First-principles data

At the r2SCAN shifted to the HSE06 gap level, RbPdInF6 in C2 shows a refractive index at long wavelengths of 1.47, an electronic permittivity of 2.16, a refractive index at 589 nm of 1.48, a birefringence at long wavelengths of 0.078, a birefringence at 589 nm of 0.085 and a Abbe number of 51.

At the r2SCAN+rVV10 shifted to the HSE06 gap level, tetragonal potassium hexabromotellurate shows a refractive index at long wavelengths of 2.21, an electronic permittivity of 4.88, a refractive index at 589 nm of 2.42, a birefringence at long wavelengths of 0.020, a birefringence at 589 nm of 0.027 and a Abbe number of 6.1.

At the r2SCAN shifted to the HSE06 gap level, Rb$_{3}$Y$_{3}$PuO$_{8}$ in R$\bar{3}$m shows a refractive index at long wavelengths of 1.76, an electronic permittivity of 3.11, a refractive index at 589 nm of 1.79, a birefringence at long wavelengths of 0.105, a birefringence at 589 nm of 0.116 and a Abbe number of 43.

At the r2SCAN shifted to the HSE06 gap level, NaCdP in Pnma shows a refractive index at long wavelengths of 3.15, an electronic permittivity of 9.93, a refractive index at 589 nm of 3.60, a birefringence at long wavelengths of 0.252, a birefringence at 589 nm of 0.693 and an onset of direct absorption at 1 per μm of 0.98 eV.

At the r2SCAN shifted to the HSE06 gap level, Li3SnSiO4(BO3) in P21/m shows a refractive index at long wavelengths of 1.65, an electronic permittivity of 2.71, a refractive index at 589 nm of 1.66, a birefringence at long wavelengths of 0.056, a birefringence at 589 nm of 0.058 and a Abbe number of 61.

According to r2SCAN+rVV10 shifted to the HSE06 gap, lutetium(III) chloride (LuCl$_{3}$) in R$\bar{3}$ has a refractive index at long wavelengths of 1.76, an electronic permittivity of 3.10, a refractive index at 589 nm of 1.79, a birefringence at long wavelengths of 0.028, a birefringence at 589 nm of 0.030 and a Abbe number of 42.

According to r2SCAN+U shifted to the HSE06 gap, SrCaCoO$_{4}$ in P$\bar{1}$ has a refractive index at long wavelengths of 1.97, an electronic permittivity of 3.88, a refractive index at 589 nm of 2.06, a birefringence at long wavelengths of 0.111, a birefringence at 589 nm of 0.131 and a Abbe number of 12.

At the r2SCAN shifted to the HSE06 gap level, KLiWO$_{4}$·H$_{2}$O in Pbca shows a refractive index at long wavelengths of 1.69, an electronic permittivity of 2.86, a refractive index at 589 nm of 1.71, a birefringence at long wavelengths of 0.034, a birefringence at 589 nm of 0.035 and a Abbe number of 44.

At the r2SCAN shifted to the HSE06 gap level, CsK$_{2}$CoH$_{6}$ in R$\bar{3}$ shows a refractive index at long wavelengths of 1.76, an electronic permittivity of 3.09, a refractive index at 589 nm of 1.79, a birefringence at long wavelengths of 0.008, a birefringence at 589 nm of 0.010 and a Abbe number of 29.

At the r2SCAN+rVV10 shifted to the HSE06 gap level, Cs4AuI2Br in P2/m shows a refractive index at long wavelengths of 1.79, an electronic permittivity of 3.19, a refractive index at 589 nm of 1.85, a birefringence at long wavelengths of 0.003, a birefringence at 589 nm of 0.005 and a Abbe number of 17.

At the r2SCAN+rVV10 shifted to the HSE06 gap level, LaAgTeSe in R$\bar{3}$m shows a refractive index at long wavelengths of 2.84, an electronic permittivity of 8.08, a refractive index at 589 nm of 3.22, a birefringence at long wavelengths of 0.055, a birefringence at 589 nm of 0.116 and an onset of direct absorption at 1 per μm of 2.43 eV.

According to r2SCAN+rVV10 shifted to the HSE06 gap, NaLaCdCl$_{6}$ in P$\bar{3}$1c has a refractive index at long wavelengths of 1.75, an electronic permittivity of 3.06, a refractive index at 589 nm of 1.78, a birefringence at long wavelengths of 0.031, a birefringence at 589 nm of 0.034 and a Abbe number of 38.

According to r2SCAN shifted to the HSE06 gap, Y$_{3}$ScS$_{6}$ in P2$_{1}$/m has a refractive index at long wavelengths of 2.55, an electronic permittivity of 6.50, a refractive index at 589 nm of 2.75, a birefringence at long wavelengths of 0.013, a birefringence at 589 nm of 0.029 and an onset of direct absorption at 1 per μm of 2.45 eV.

According to r2SCAN shifted to the HSE06 gap, Cs$_{3}$ZrF$_{7}$ in Cm has a refractive index at long wavelengths of 1.50, an electronic permittivity of 2.24, a refractive index at 589 nm of 1.51, a birefringence at long wavelengths of 0.008, a birefringence at 589 nm of 0.008 and a Abbe number of 79. In the lab, Cs3ZrF7 (face-centered cubic, Fm-3m) shows a refractive index of 1.47 (stoichiometric composition).

At the r2SCAN shifted to the HSE06 gap level, PZT 75/25 (Pb$_{4}$Zr$_{3}$TiO$_{12}$) in I4mm shows a refractive index at long wavelengths of 2.34, an electronic permittivity of 5.46, a refractive index at 589 nm of 2.42, a birefringence at long wavelengths of 0.010, a birefringence at 589 nm of 0.013 and a Abbe number of 21.

At the r2SCAN+U shifted to the HSE06 gap level, Mn7(PO4)6 in P-1 shows a refractive index at long wavelengths of 1.87, an electronic permittivity of 3.51, a refractive index at 589 nm of 2.12, a birefringence at long wavelengths of 0.229, a birefringence at 589 nm of 0.621 and an onset of direct absorption at 1 per μm of 2.04 eV.

At the r2SCAN+rVV10 shifted to the HSE06 gap level, C22H24Eu2O16 in P-1 shows a refractive index at long wavelengths of 1.68, an electronic permittivity of 2.83, a refractive index at 589 nm of 1.74, a birefringence at long wavelengths of 0.212, a birefringence at 589 nm of 0.263 and an onset of direct absorption at 1 per μm of 2.54 eV.

At the r2SCAN+rVV10 shifted to the HSE06 gap level, Li3ScBr6 in C2 shows a refractive index at long wavelengths of 1.89, an electronic permittivity of 3.55, a refractive index at 589 nm of 1.93, a birefringence at long wavelengths of 0.016, a birefringence at 589 nm of 0.019 and a Abbe number of 26.

According to r2SCAN shifted to the HSE06 gap, RaMgPH in P3m1 has a refractive index at long wavelengths of 2.55, an electronic permittivity of 6.52, a refractive index at 589 nm of 2.81, a birefringence at long wavelengths of 0.057, a birefringence at 589 nm of 0.077 and a Abbe number of 7.1.

At the r2SCAN+rVV10 shifted to the HSE06 gap level, Ag$_{2}$HfTe$_{3}$ in P2$_{1}$/m shows a refractive index at long wavelengths of 3.36, an electronic permittivity of 11.3, a refractive index at 589 nm of 3.89, a birefringence at long wavelengths of 0.591, a birefringence at 589 nm of 0.968 and an onset of direct absorption at 1 per μm of 0.81 eV.

At the r2SCAN shifted to the HSE06 gap level, Sr$_{2}$VN$_{3}$ in C2/c shows a refractive index at long wavelengths of 2.47, an electronic permittivity of 6.12, a refractive index at 589 nm of 2.70, a birefringence at long wavelengths of 0.062, a birefringence at 589 nm of 0.091 and an onset of direct absorption at 1 per μm of 2.57 eV.

According to r2SCAN+rVV10 shifted to the HSE06 gap, KAg$_{2}$BiCl$_{6}$ in R3 has a refractive index at long wavelengths of 1.92, an electronic permittivity of 3.69, a refractive index at 589 nm of 1.98, a birefringence at long wavelengths of 0.025, a birefringence at 589 nm of 0.030 and a Abbe number of 23.

According to r2SCAN shifted to the HSE06 gap, Rb$_{2}$KNaH$_{4}$ in Cmcm has a refractive index at long wavelengths of 1.59, an electronic permittivity of 2.52, a refractive index at 589 nm of 1.64, a birefringence at long wavelengths of 0.009, a birefringence at 589 nm of 0.008 and a Abbe number of 16.

At the r2SCAN+rVV10 shifted to the HSE06 gap level, Tb$_{4}$OsCl$_{4}$ in C2/c shows a refractive index at long wavelengths of 2.88, an electronic permittivity of 8.28, a refractive index at 589 nm of 3.51, a birefringence at long wavelengths of 0.167, a birefringence at 589 nm of 0.886 and an onset of direct absorption at 1 per μm of 1.48 eV.

According to r2SCAN shifted to the HSE06 gap, TlLa(SO$_{4}$)$_{2}$ in R$\bar{3}$m has a refractive index at long wavelengths of 1.73, an electronic permittivity of 2.99, a refractive index at 589 nm of 1.75, a birefringence at long wavelengths of 0.004, a birefringence at 589 nm of 0.004 and a Abbe number of 63.

According to r2SCAN shifted to the HSE06 gap, CuMgPdF6 in P42nm has a refractive index at long wavelengths of 1.58, an electronic permittivity of 2.51, a refractive index at 589 nm of 1.61, a birefringence at long wavelengths of 0.004, a birefringence at 589 nm of 0.001 and a Abbe number of 27.

At the r2SCAN+rVV10 shifted to the HSE06 gap level, Ba$_{2}$Br$_{3}$Cl in P$\bar{4}$m2 shows a refractive index at long wavelengths of 1.77, an electronic permittivity of 3.12, a refractive index at 589 nm of 1.80, a birefringence at long wavelengths of 0.001, a birefringence at 589 nm of 0.001 and a Abbe number of 38.

According to r2SCAN+rVV10 shifted to the HSE06 gap, Ti(HPO$_{4}$)$_{2}$·H$_{2}$O in P2$_{1}$/c has a refractive index at long wavelengths of 1.74, an electronic permittivity of 3.03, a refractive index at 589 nm of 1.77, a birefringence at long wavelengths of 0.050, a birefringence at 589 nm of 0.057 and a Abbe number of 30.

According to r2SCAN shifted to the HSE06 gap, copper(I) perrhenate (CuReO$_{4}$) in I4$_{1}$cd has a refractive index at long wavelengths of 2.40, an electronic permittivity of 5.78, a refractive index at 589 nm of 2.72, a birefringence at long wavelengths of 0.049, a birefringence at 589 nm of 0.084 and an onset of direct absorption at 1 per μm of 2.72 eV.

According to r2SCAN shifted to the HSE06 gap, KSrBO$_{3}$ in P6$_{3}$/mmc has a refractive index at long wavelengths of 1.62, an electronic permittivity of 2.61, a refractive index at 589 nm of 1.63, a birefringence at long wavelengths of 0.015, a birefringence at 589 nm of 0.015 and a Abbe number of 60.

At the r2SCAN+rVV10 shifted to the HSE06 gap level, C$_{12}$H$_{14}$Cl$_{2}$N$_{6}$O$_{4}$ in P$\bar{1}$ shows a refractive index at long wavelengths of 1.73, an electronic permittivity of 2.99, a refractive index at 589 nm of 1.77, a birefringence at long wavelengths of 0.260, a birefringence at 589 nm of 0.291 and a Abbe number of 24.

At the r2SCAN+rVV10 shifted to the HSE06 gap level, SrHfCl6 in R-3 shows a refractive index at long wavelengths of 1.80, an electronic permittivity of 3.24, a refractive index at 589 nm of 1.83, a birefringence at long wavelengths of 0.002, a birefringence at 589 nm of 0.001 and a Abbe number of 32.